Hf3Nb3Sn2 in R32, rhombohedral, 1 + 1 superlattice by PET-OMat-S (machine-learned potential) -> formation energy -0.19 eV per atom
ZnHfN2 in R-3m, rhombohedral by DD-r2SCANH -> theoretical smallest direct gap 3.327 eV
Ta5Cr in P4/mmm by r2SCAN -> density of states within about 0.2 eV of the Fermi level 1.232 states/eV per atom
NbRuCu4 in F-43m, cubic by r2SCAN -> lowest optical phonon at the zone centre (negative if imaginary) 110.8 cm⁻¹
MnNpSn2S5 in Cmc21, orthorhombic by r2SCAN+rVV10 -> band centre from the valence band top (filled shells, Sn 5s) -5.33 eV, electrons per atom (filled shells, Sn 5p) 1.6, electrons per atom (filled shells, S 3p) 4.6, band centre from the valence band top (filled shells, S 3p) -2.88 eV
InAl3AsP3 in Amm2 by r2SCAN -> lowest optical phonon at the zone centre (negative if imaginary) 62.12 cm⁻¹, mean lattice thermal conductivity at 300 K 31.30 W/(m K), mean lattice thermal conductivity at 300 K with a single isotope of each element 31.35 W/(m K)
amorphous In49Sn39Si12 oxide by r2SCAN (remark: a learned potential made the glass) -> static dielectric constant 13.1
SmTaN2 in Pnma, orthorhombic by r2SCAN -> volume 13.1 Å³ per atom